Computed values

With r2SCAN, we obtain for Y12Fe6Sn (Im-3) an E_above_hull of 94 meV/atom, an atomisation energy per atom of 4.29 eV atom⁻¹, a density of states at the Fermi level of 0.89 per eV per atom, an unrenormalized Sommerfeld coefficient γ0 of 39.9 mJ/(mol K²), a density ρ of 5.31 g/cc and a ΔEf with SOC of -0.045 eV atom⁻¹.

With r2SCAN, we obtain for SrMg2Pd3 (P6/mmm) an E_above_hull of 74 meV/atom, an atomisation energy per atom of 3.53 eV atom⁻¹, a density of states at the Fermi level of 0.33 per eV per atom, an unrenormalized Sommerfeld coefficient γ0 of 4.68 mJ/(mol K²) and a density ρ of 6.32 g/cc.

With r2SCAN, we obtain for La2Ni4AlSi (P-3m1) an E_above_hull of 25 meV/atom, an atomisation energy per atom of 4.90 eV atom⁻¹, a density of states at the Fermi level of 0.74 per eV per atom, an unrenormalized Sommerfeld coefficient γ0 of 14.00 mJ/(mol K²) and a density ρ of 6.56 g/cc.

With r2SCAN, we obtain for Nb3MnIr4 (Pmma) an E_above_hull of 30 meV/atom, an atomisation energy per atom of 6.92 eV atom⁻¹, a density of states at the Fermi level of 0.63 per eV per atom, an unrenormalized Sommerfeld coefficient γ0 of 11.92 mJ/(mol K²), a density ρ of 14.84 g/cc and a ΔEf with SOC of -0.536 eV atom⁻¹.

Calculations on Rb2U2HfTe6 (C2/m) with r²SCAN+rVV10 yield an E_above_hull of 30 meV/atom, an atomisation energy per atom of 4.36 eV atom⁻¹, a density of states at the Fermi level of 0.05 per eV per atom, an unrenormalized Sommerfeld coefficient γ0 of 1.2 mJ/(mol K²), a density ρ of 6.13 g/cc and a ΔEf with SOC of -1.122 eV atom⁻¹.

Calculations on CaPdN (P42/mmc) with r2SCAN yield an E_above_hull of 54 meV/atom, an atomisation energy per atom of 4.28 eV atom⁻¹, a density of states at the Fermi level of 0.41 per eV per atom, an unrenormalized Sommerfeld coefficient γ0 of 2.91 mJ/(mol K²) and a density ρ of 5.34 g/cc.

With r2SCAN, we obtain for Mn2NiSi (I-4m2) an E_above_hull of 117 meV/atom, an atomisation energy per atom of 4.25 eV atom⁻¹, a density of states at the Fermi level of 0.47 per eV per atom, an unrenormalized Sommerfeld coefficient γ0 of 4.48 mJ/(mol K²) and a density ρ of 6.77 g/cc.

With r2SCAN, we obtain for CuGaO2 (I-42d) an E_above_hull of 176 meV/atom, an atomisation energy per atom of 4.44 eV atom⁻¹, a density of states at the Fermi level of 0.18 per eV per atom, an unrenormalized Sommerfeld coefficient γ0 of 1.68 mJ/(mol K²) and a density ρ of 5.85 g/cc. In the lab, CuGaO2 (R-3m) shows a density of 6.034 g/cm³ (X-ray).

With r2SCAN, we obtain for Ti2Co3Si2 (R3m) an E_above_hull of 48 meV/atom, an atomisation energy per atom of 5.37 eV atom⁻¹, a density of states at the Fermi level of 0.50 per eV per atom, an unrenormalized Sommerfeld coefficient γ0 of 8.19 mJ/(mol K²) and a density ρ of 6.22 g/cc.

Calculations on Ba2Sr3Si4 (P21/c) with r2SCAN yield an E_above_hull of 27 meV/atom, an atomisation energy per atom of 3.62 eV atom⁻¹, a density of states at the Fermi level of 0.49 per eV per atom, an unrenormalized Sommerfeld coefficient γ0 of 10.53 mJ/(mol K²) and a density ρ of 3.68 g/cc.

Calculations on NdCo3Ga2 (P6/mmm) with r2SCAN yield an E_above_hull of 145 meV/atom, a density of states at the Fermi level of 0.62 per eV per atom, an unrenormalized Sommerfeld coefficient γ0 of 8.82 mJ/(mol K²), a density ρ of 8.31 g/cc and a net non-4f magnetic moment of 0.00 μB per formula unit.

Calculations on Sc5Se2 (C2/c) with r2SCAN yield an E_above_hull of 78 meV/atom, an atomisation energy per atom of 4.57 eV atom⁻¹, a density of states at the Fermi level of 0.94 per eV per atom, an unrenormalized Sommerfeld coefficient γ0 of 15.54 mJ/(mol K²) and a density ρ of 4.12 g/cc.

Calculations on MgAg3Zn2 (Cmmm) with r2SCAN yield an E_above_hull of 17 meV/atom, an atomisation energy per atom of 2.30 eV atom⁻¹, a density of states at the Fermi level of 0.23 per eV per atom, an unrenormalized Sommerfeld coefficient γ0 of 3.18 mJ/(mol K²) and a density ρ of 8.16 g/cc.

With r2SCAN, we obtain for LaIr2Al9 (I41/amd) an E_above_hull of 20 meV/atom, an atomisation energy per atom of 4.85 eV atom⁻¹, a density of states at the Fermi level of 0.38 per eV per atom, an unrenormalized Sommerfeld coefficient γ0 of 10.7 mJ/(mol K²), a density ρ of 6.35 g/cc and a ΔEf with SOC of -0.637 eV atom⁻¹.

With r2SCAN, we obtain for CaAu2In2 (Pnma) an E_above_hull of 10 meV/atom, an atomisation energy per atom of 3.34 eV atom⁻¹, a density of states at the Fermi level of 0.36 per eV per atom, an unrenormalized Sommerfeld coefficient γ0 of 4.25 mJ/(mol K²), a density ρ of 9.36 g/cc and a ΔEf with SOC of -0.604 eV atom⁻¹.

With r2SCAN, we obtain for La2Co3IrAs4 (P-4m2) an E_above_hull of 118 meV/atom, an atomisation energy per atom of 4.85 eV atom⁻¹, a density of states at the Fermi level of 0.47 per eV per atom, an unrenormalized Sommerfeld coefficient γ0 of 11.0 mJ/(mol K²), a density ρ of 9.16 g/cc and a ΔEf with SOC of -0.781 eV atom⁻¹.

Calculations on Sc6Ir7Ga16 (Fm-3m) with r2SCAN yield an E_above_hull of 58 meV/atom, an atomisation energy per atom of 4.82 eV atom⁻¹, a density of states at the Fermi level of 0.52 per eV per atom, an unrenormalized Sommerfeld coefficient γ0 of 35.4 mJ/(mol K²), a density ρ of 9.63 g/cc and a ΔEf with SOC of -0.697 eV atom⁻¹.

With r2SCAN, we obtain for CuInGa (Pmmm) an E_above_hull of 64 meV/atom, an atomisation energy per atom of 3.07 eV atom⁻¹, a density of states at the Fermi level of 0.27 per eV per atom, an unrenormalized Sommerfeld coefficient γ0 of 1.92 mJ/(mol K²) and a density ρ of 7.67 g/cc.

With r2SCAN, we obtain for Sr2PtGa3 (P-6m2) an E_above_hull of 21 meV/atom, an atomisation energy per atom of 3.70 eV atom⁻¹, a density of states at the Fermi level of 0.59 per eV per atom, an unrenormalized Sommerfeld coefficient γ0 of 8.34 mJ/(mol K²), a density ρ of 6.40 g/cc and a ΔEf with SOC of -0.727 eV atom⁻¹.

Calculations on PdPtIn2 (Fm-3m) with r2SCAN yield an E_above_hull of 60 meV/atom, an atomisation energy per atom of 4.19 eV atom⁻¹, a density of states at the Fermi level of 0.31 per eV per atom, an unrenormalized Sommerfeld coefficient γ0 of 2.92 mJ/(mol K²), a density ρ of 12.56 g/cc and a ΔEf with SOC of -0.523 eV atom⁻¹.

Calculations on CoIrAs6 (C2/m) with r2SCAN yield an E_above_hull of 12 meV/atom, an atomisation energy per atom of 4.01 eV atom⁻¹, a density of states at the Fermi level of 0.002 per eV per atom, an unrenormalized Sommerfeld coefficient γ0 of 0.040 mJ/(mol K²), a density ρ of 7.94 g/cc and a ΔEf with SOC of -0.376 eV atom⁻¹.

Calculations on BaLaPdSe3 (Cmcm) with r²SCAN+rVV10 yield an E_above_hull of 75 meV/atom, an atomisation energy per atom of 4.95 eV atom⁻¹, a density of states at the Fermi level of 0.74 per eV per atom, an unrenormalized Sommerfeld coefficient γ0 of 10.38 mJ/(mol K²) and a density ρ of 6.21 g/cc.

With r2SCAN, we obtain for YCo2Ga3 (Cmcm) an E_above_hull of 53 meV/atom, an atomisation energy per atom of 4.09 eV atom⁻¹, a density of states at the Fermi level of 0.52 per eV per atom, an unrenormalized Sommerfeld coefficient γ0 of 7.38 mJ/(mol K²) and a density ρ of 7.37 g/cc.

With r²SCAN+rVV10, we obtain for TiVTe4 (C2/m) an E_above_hull of 48 meV/atom, an atomisation energy per atom of 3.95 eV atom⁻¹, a density of states at the Fermi level of 0.46 per eV per atom, an unrenormalized Sommerfeld coefficient γ0 of 6.48 mJ/(mol K²), a density ρ of 6.34 g/cc and a ΔEf with SOC of -0.639 eV atom⁻¹.